When Co7Ni3 (space group C2/m, monoclinic) is calculated with r²SCAN, the average DOS within approximately ±0.2 eV of the Fermi level is 0.849 states/eV per atom, the spin polarization around the Fermi energy is -68.55 % and the highest spin magnetic moment among all atomic sites is 1.935 Bohr magnetons. When RbCaBr2Cl (space group P4/mbm) is calculated with r2SCAN+rVV10, the hole effective mass in the ab plane is 2.8 m_0 and the c-axis hole effective mass is 2.3 m_0. We ran r²SCAN on KNbNd2O6 (space group C2/m, monoclinic) (T/K = 600) and found that its median phonon MFP for thermal transport is 16 nm, its median phonon group velocity (heat-carrying modes) is 2.7 km/s and its median heat-carrier lifetime is 5.1 ps. We ran a dielectric-dependent hybrid+SOC on NaTaO3/LaAl0.5In0.5O3 on GdScO3(001) and found that its valence band discontinuity ΔE_v (positive if higher in NaTaO3) is -0.062 eV, its calculated band gap E_g of NaTaO3 is 4.162 eV and its calculated band gap E_g of LaAl0.5In0.5O3 is 6.271 eV. When a 2D slab of SbSe2 (space group C2/m, monoclinic) (4-layer) is calculated with PET-OMat-S+D3(BJ) (machine-learned potential), the cleaving energy is 0.5 J m-2. We ran r²SCAN on chalcopyrite CuBSe2 (space group I-42d) (at 600 K) and found that its κ_L along a is 3.3 W m-1 K-1, its κ_L along b is 3.3 W m-1 K-1 and its κ_L,c is 3.6 W m-1 K-1. We ran PET-OMAD-S (machine-learned potential) on H2KPdRb (space group I4mm, tetragonal) and found that its G_VRH is 7.48 GPa, its E_VRH is 19.41 GPa, its C11 is 27.20 GPa, its C12 is 15.56 GPa, its C13 is 8.59 GPa and its C33 is 25.59 GPa. When BrCl3CsMgRb (space group I4mm, tetragonal) (+3% biaxial (001) strain at constant perpendicular cell length) is calculated with GGA-PBEsol, the lowest ω_opt(Γ) (< 0 if imaginary) is 43.60 1/cm. When C14H13BrN2OS (space group P-1, triclinic) is calculated with r2SCAN+rVV10 shifted to the HSE06 gap, the direct absorption edge (α = 1 μm⁻¹) is 3.51 eV, the calculated blueshift of the absorption onset from the bandgap is 0.03 eV, the direct absorption edge (α = 10 μm⁻¹) is 3.60 eV, the direct optical absorption coefficient α at λ = 589 nm is 0.00 per μm and the ideal PCE at 0.5 μm absorber thickness (direct transitions only) is 1.2 %. We ran r2SCAN+rVV10 on P4mm BaTiO3(110) on P42/mnm SnO2(100) and found that its interfacial work of separation is 1.50 J m-2, its shortest film–substrate distance is 2.01 Å and its interfacial dipole is -1.80 eV. When CsMnSb (space group P4/nmm) is calculated with r2SCAN+rVV10, the E_f is -0.5 eV/atom. When beta-Ge3N4 (space group P63/m) is calculated with HSE, the calculated smallest direct gap is 3.70 eV. When N3Ti4 (space group C2/m, monoclinic) is calculated with r²SCAN, the PDOS(E_F) of titanium 3d orbitals per eV per atom of Ti is 0.57 and the PDOS(E_F) of nitrogen 2p orbitals per eV per atom of N is 0.070. We ran r²SCAN on Al2Au8Cu3 (space group Cmmm, orthorhombic) and found that its EFG V_zz (Al) is 0.05 ×10²¹ V/m², its Al quadrupolar coupling constant C_Q (absolute value) is 0.170 MHz and its highest Al NQR frequency is 0.051 MHz. When Mo2Pt3Rh3 (space group P-6m2, hexagonal) is calculated with r²SCAN, the minimum Rh–Rh interatomic distance is 2.70 Å, the shortest Mo–Rh bond length is 2.72 Å and the shortest Mo–Pt bond length is 2.73 Å. We ran r²SCAN on CuP3O9 (space group Cc) and found that its EFG V_zz (Cu) is -1.10 ×10²¹ V/m², its quadrupole asymmetry parameter for copper is 0.24, its Cu quadrupolar coupling constant C_Q (absolute value) is 5.86 MHz and its highest Cu NQR frequency is 2.96 MHz. We ran r²SCAN on Co3Rh2Ir4 (space group C2/m) and found that its cell volume per atom is 13 Å³/atom. When AgHgIS (space group Pmma, orthorhombic) is calculated with r2SCAN+rVV10, the shortest Hg–S bond length is 2.40 Å, the shortest Ag–S bond length is 2.54 Å and the shortest Ag–I bond length is 2.82 Å. When Br6LuNaRb2 (space group Fm-3m, cubic) is calculated with r2SCAN+rVV10 shifted to the HSE06 gap, the direct absorption edge (α = 10 μm⁻¹) is 5.87 eV, the direct optical absorption coefficient α at λ = 589 nm is 0.00 per μm and the ideal PCE at 0.5 μm absorber thickness (direct transitions only) is 0.0 %. We ran r²SCAN on O6TaTlZr (space group P42nm, tetragonal) and found that its energy above the hull (EAH) is 57 meV/atom, its atomisation energy per atom is 6.27 eV/atom, its crystallographic density D_x is 8.13 g/cm^3 and its ΔE_f with SOC is -2.614 eV/atom. When Ga5In2Sb7 (space group R3m, rhombohedral) is calculated with MACE-MPA-0+D3(BJ) (machine-learned potential), the lowest ω_opt(Γ) (< 0 if imaginary) is 21.35 1/cm. We ran r²SCAN on CuMg3Zn2 (space group Cmcm, orthorhombic) and found that its E_f is -0.1 eV/atom. We ran HSE on Y3Fe2Mg (space group P4/mmm) (remark: doubtful: it relaxed to a cell whose proportions differ from the given one's by over 8%) and found that its cell volume per atom is 25 Å³/atom. We ran r²SCAN on the (110) face of La2S5Zr (space group Pnma, orthorhombic) and found that its surface formation energy is 0.7 J m-2.